First-principles data

## ScF3 (Pnma)
DFT-PBEsol results
volume of the conventional unit cell: 170.1 Å³
number of atoms in the cell: 16

## tetragonal CsNaO (cesium sodium oxide) (#129)
r2SCAN+rVV10 results
volume of the conventional unit cell (Z = 2): 122.6 Å³

## hexagonal C2Mg4SbSn (#187)
PET-OMAD-S (machine-learned potential) results
volume of the conventional unit cell (Z = 1): 141.6 Å³
volume per atom: 17.70 Å³

## Mg7Zr (I4/mmm)
DFT (r2SCAN) results
volume of the conventional unit cell: 356.5 Å³
number of formula units Z: 2

## tetragonal KRhSb (potassium rhodium antimonide) (#129)
DFT (r2SCAN) results
volume of the conventional unit cell (Z = 2): 191.3 Å³

## tetragonal Ge2HfO8Zr (#82)
DFT-PBEsol results
volume of the conventional unit cell: 247.2 Å³
number of formula units Z: 2

## trigonal MgCdBe2Te4 (magnesium cadmium beryllium telluride) (#156)
DFT (r2SCAN) results
volume of the conventional unit cell: 226.6 Å³
number of formula units Z: 1

## orthorhombic MgTi4N5 (magnesium titanium nitride) (#71)
PET-MAD-S 1.6 (machine-learned potential) results
volume of the conventional unit cell: 191.3 Å³
number of atoms in the cell: 20

## Nb3MoRu2 (P4/mmm)
hybrid DFT (HSE06) results
volume of the conventional unit cell (6 atoms): 95.33 Å³

## Fe3Mo5N8 (R3m)
DFT (r2SCAN) results
volume of the conventional unit cell (hexagonal axes, Z = 3): 470.9 Å³
volume per atom: 9.810 Å³

## orthorhombic BiNbO4 (bismuth niobium oxide) (#44)
DFT (r2SCAN) results
volume of the conventional unit cell: 196.2 Å³
number of formula units Z: 2

## tetragonal SmAu2Al2 intermetallic (#129)
DFT (r2SCAN) results
volume of the conventional unit cell: 198.4 Å³
number of atoms in the cell: 10
volume per atom: 19.84 Å³

## tetragonal MgPb2ZnSe4 (magnesium lead zinc selenide) (#111)
DFT-PBEsol results
volume of the conventional unit cell (8 atoms): 246.3 Å³

## RbNaZnS2 (C2/c)
PET-OMat-S+D3(BJ) (machine-learned potential) results
volume of the conventional unit cell: 497.6 Å³
number of atoms in the cell: 20

## rhombohedral Ag2BiHg6O12Sb (#148)
DFT-PBEsol results
volume of the conventional unit cell (hexagonal axes): 1029 Å³
number of formula units Z: 3

## orthorhombic SbSeZr (#71)
PET-OMAD-S (machine-learned potential) results
volume of the conventional unit cell (12 atoms): 271.7 Å³